Simulation summary

Cu3NiO4 (C2/m) (temperature: 300) was studied in Boltzmann equation in the hybrid HSE06 (remark: without scattering by spins, k-mesh untested), where its average lattice thermal conductivity at 300 K (HSE06) equals 65.2 W/m-K, its lattice contribution to the thermal conductivity at 300 K, minimized over direction (Boltzmann equation, HSE06 hybrid functional) equals 47.91 W/m-K and its max-to-min anisotropy ratio of the phonon thermal conductivity at 300 K from HSE06 BTE calculations equals 1.74.

Within DFT-r2SCAN, Mg2Ru2In (Cmmm) is found to have a first-neighbor distance r(Ru–Ru) of 2.56 angstrom, a minimum Mg–Ru interatomic distance of 2.72 angstrom and a minimum Ru–In interatomic distance of 2.79 angstrom.

PrRuSi (P4/nmm) was studied in DFT-r2SCAN, where its ħω_p equals 3.62 eV, its RMS Fermi velocity equals 4.02 ×10⁵ m/s, its resistivity–mean free path product (ρλ) equals 16.1 ×10⁻¹⁶ Ω m², its minimum plasma energy ħω_p equals 3.39 eV, its plasma frequency along the direction where it is highest equals 4.03 eV and its product of resistivity and electron mean free path along the most favourable axis equals 12.8 ×10⁻¹⁶ Ω m².

Within r2SCAN+U, Sr2NiIrO6 (P1) is found to have a ΔHf of -2.0 eV per atom.